Calculated properties

crystal, symmetry, functional, remark, result
C19H10BrCl3O, "P-1, no. 2", r²SCAN+rVV10, -, Br quadrupolar coupling constant CQ (absolute value) 546 MHz; frequency of the uppermost Br NQR line 274 MHz
HoHg(110)/Ca2PI(10-14), -, r²SCAN+rVV10, this method failed a lab check: work of separation, ideal work of separation 0.88 J/m²
rubidium lithium nickel nitride (RbLi6Ni2N3), "R-3m, no. 166", DFT (r2SCAN), -, maximum local magnetic moment 0.68 μ_B; spontaneous magnetization 0.00 T; energy gain of the FM state over the most stable alternative spin configuration -30.7 meV per magnetic atom
EuOHAt, "Pnma, no. 62", DFT (r2SCAN), -, spontaneous magnetization 0.89 T